Calculated properties

Q: What does r2SCAN give for Ga₂LaZr₂ in I4/mmm?
A: The bare intraband plasma frequency ħω_p is 3.96 eV, the minimum unscreened plasma energy over polarizations is 3.73 eV, the lowest-energy plasmon is 13.55 eV, the solar absorptance αs (opaque) is 47 %, the VLT (10 nm film) is 28 % and the spectral width of the indefinite-permittivity range is 0.00 eV.

Task: estimate the r2SCAN result for Mg₃Rh₄Ta in Pmmm.
Answer: bare intraband plasma frequency ħω_p 3.86 eV, minimum unscreened plasma energy over polarizations 3.47 eV, lowest-energy plasmon 14.91 eV, solar absorptance αs (opaque) 43 %, VLT (10 nm film) 22 % and spectral width of the indefinite-permittivity range 0.00 eV